Simulation summary

SrPd(SeO3)2 (C2/c)
functional: DFT (r2SCAN)
electric field gradient V$_{zz}$ at Sr: 2.31 ×10²¹ V/m²
Sr quadrupolar asymmetry parameter η$_{Q}$: 0.42
unsigned quadrupole coupling constant (QCC) of Sr: 17.0 MHz
highest NQR transition frequency for Sr: 2.80 MHz
electric field gradient V$_{zz}$ at Se: -34.5 ×10²¹ V/m²
Se quadrupolar asymmetry parameter η$_{Q}$: 0.15

AgBiMgCl6 (P-31c)
functional: r2SCAN+rVV10
electric field gradient V$_{zz}$ at Ag: -0.037 ×10²¹ V/m²
Ag quadrupolar asymmetry parameter η$_{Q}$: 0.00
electric field gradient V$_{zz}$ at Bi: 5.55 ×10²¹ V/m²
Bi quadrupolar asymmetry parameter η$_{Q}$: 0.00
unsigned quadrupole coupling constant (QCC) of Bi: 56.7 MHz
highest NQR transition frequency for Bi: 9.44 MHz

intermetallic CaScAg$_{6}$ (C2/m)
functional: DFT (r2SCAN)
electric field gradient V$_{zz}$ at Ca: 0.99 ×10²¹ V/m²
Ca quadrupolar asymmetry parameter η$_{Q}$: 0.72
unsigned quadrupole coupling constant (QCC) of Ca: 0.977 MHz
highest NQR transition frequency for Ca: 0.198 MHz
electric field gradient V$_{zz}$ at Sc: 1.28 ×10²¹ V/m²
Sc quadrupolar asymmetry parameter η$_{Q}$: 0.06

thallium tantalum selenide (TlTaSe$_{3}$) (Pnma)
functional: r2SCAN+rVV10
electric field gradient V$_{zz}$ at Tl: 6.41 ×10²¹ V/m²
Tl quadrupolar asymmetry parameter η$_{Q}$: 0.71
electric field gradient V$_{zz}$ at Ta: -5.58 ×10²¹ V/m²
Ta quadrupolar asymmetry parameter η$_{Q}$: 0.86
unsigned quadrupole coupling constant (QCC) of Ta: 427 MHz
highest NQR transition frequency for Ta: 84.4 MHz